According to DFT-r2SCAN, HfMoN2 in P-3m1 has a unit cell volume of 43.64 Å³ and a number of atoms in the cell of 4.
At the DFT-PBE level, the Ba-La-Bi compound Ba$_{3}$LaBi$_{2}$ in Cmcm, #63 shows a cell volume V (Z = 4) of 1031 Å³ and a volume per atom of 42.96 Å³.
According to optB88-vdW, Hf2GaAl3 in R-3m has a unit cell volume (hexagonal axes) of 308.5 Å³, a number of formula units Z of 3 and a volume per atom of 17.14 Å³.
At the PBE+D3 level, Li$_{4}$CaSe$_{2}$I$_{2}$ in P4/mmm, #123 shows a unit cell volume (9 atoms) of 234.4 Å³ and a volume per atom of 26.04 Å³.
According to mBEEF, the V-Cr-Ir-Co compound VCrIr$_{3}$Co$_{3}$ in P$\bar{6}$m2, #187 (remark: doubtful) has a cell volume V of 98.78 Å³ and a number of atoms in the cell of 8.
At the DFT-HSE06 level, AgCuIn2Se3S in P1 shows a cell volume of 204.9 Å³, a number of formula units Z of 1 and a volume per atom of 25.61 Å³.
According to DFT-HSE06, the La-Ag-In-Ga compound LaAgInGa$_{2}$ in C2, #5 has a unit cell volume of 223.5 Å³ and a number of formula units Z of 2.
At the DFT-r2SCAN level, Sc6GaN7 in Immm shows a unit cell volume of 311.4 Å³ and a number of atoms in the cell of 28.